Simulation summary

Task: estimate the HSE06 with spin-orbit coupling result for cubic YbB6 in Pm-3m, #221 (on the HSE06 structure).
Answer: calculated Eg 0.0 eV
As measured, it has a band gap of 0.3 eV (approximate, between B 2p valence and Yb 5d conduction states).

Task: estimate the r²SCAN result for CuPtTeO6 in C2/c.
Answer: NN Te–O separation 1.93 Å, NN Pt–O separation 1.98 Å and NN Cu–O separation 2.00 Å

Q: What does HSE06 give for an O_S center in rhombohedral Pt2RbS3 in R-3m, #166 (remark: further charges may be stable)?
A: The (0/-) charge transition level above the VBM is 2.16 eV and the (0/-) charge transition level below the CBM is 0.01 eV.

Q: What does r²SCAN give for Ba2WS5 in P212121?
A: The magnetization M is 0.0 μ_B/atom.

Task: estimate the PBEsol result for PtSnS in Pca21.
Answer: calculated Eg 0.5 eV

Q: What does r²SCAN give for the (121) face of tetragonal V2B in I4/m, #87?
A: The surface energy σ is 3.6 J/m2.

Task: estimate the r²SCAN result for trigonal Co3MnGe2 in P-3m1, #164.
Answer: max. atomic moment 3.33 Bohr magnetons, saturation magnetisation μ_0M_s 1.024 T, unsigned degree of spin polarisation at EF 58 % and energy gain of the FM state over the most stable alternative spin configuration 17 meV per magnetic atom

Task: estimate the r2SCAN and r2SCAN+rVV10 result for LaAuTe2 in Pbcm.
Answer: εs 21

Q: What does r²SCAN give for trigonal MgBaO2 in P3121, #152?
A: The convex hull distance ΔE_hull is 55 meV/atom, the energy of cohesion is 5.17 eV/atom and the crystal density is 4.74 g/cm3.

Task: estimate the r²SCAN result for monoclinic MoO in P21/m, #11.
Answer: ΔEf -1.5 eV/atom

Q: What does r2SCAN with HSE06 band edges give for a Ho_Te center in paratellurite (TeO2) (in the growth that favours it most)?
A: The formation energy at the VBM for charge state -1 is 3.09 eV.

Q: What does r2SCAN+rVV10 give for monoclinic CuCsPSe3 in P21/c, #14?
A: The per-atom electron population of the occupied Cs(5p) states is 6.0, the centroid of the occupied Cs 5p PDOS (E_VBM = 0) is -8.43 eV, the per-atom electron population of the occupied Cu(3d) states is 9.8, the centroid of the occupied Cu 3d PDOS (E_VBM = 0) is -1.74 eV, the per-atom electron population of the occupied P(3p) states is 3.0 and the per-atom electron population of the occupied Se(4p) states is 4.6.

Task: estimate the LDA result for cubic Cu3V in Fm-3m, #225.
Answer: ΔEf 0.2 eV/atom

Q: What does r2SCAN+rVV10 give for monoclinic Al5Mg3BiTe9 in Pm, #6?
A: The crystal density is 4.61 g/cm3, the E_hull (compound itself excluded from the hull) is 43 meV/atom and the energy of cohesion is 3.34 eV/atom.

Task: estimate the r2SCAN+rVV10 result for Mg(10-10)/La2O2Se(01-11) (remark: this method failed a lab check: work of separation).
Answer: work of separation (WoS) 0.690 J/m2

Q: What does r²SCAN give for V6InSb in Pm-3?
A: The plasma energy ħω_p is 0.58 eV, the Fermi-surface rms average of vF is 1.23 ×10⁵ m/s and the product of resistivity and mean free path is 195 ×10⁻¹⁶ Ω m².